First-principles data

r²SCAN predicts that CsRbGa3 intermetallic (space group I4/mmm) has a splitting of the top two valence bands of 0.69 eV.
HSE06 + spin-orbit coupling predicts that electron transport in YBa2O3F (space group P4/nmm) has a thermopower S with 1e+18 carriers/cm³ at room temperature of -470 μV K⁻¹, a thermopower S with 1e+19 carriers/cm³ at room temperature of -275 μV K⁻¹, a thermopower S with 1e+20 carriers/cm³ at room temperature of -99 μV K⁻¹ and a thermopower S with 1e+21 carriers/cm³ at room temperature of -21 μV K⁻¹.